VMn₅Co₄ [P4/mmm] | PET-OMat-S (machine-learned potential) | unit cell volume 117.6 Å³ | number of atoms in the cell 10 | volume per atom 11.76 Å³
Li₃TeS₃Br [R3m] | r²SCAN | unit cell volume (hexagonal axes) 571.9 Å³ | number of formula units Z 3
VNb2S3Se3 [P3m1] | r2SCAN+D3(BJ) | cell volume 180.1 Å³ | number of formula units Z 1
Mn5RhIr2 [Cmmm] | r²SCAN | volume of the unit cell 221.4 Å³ | number of formula units Z 2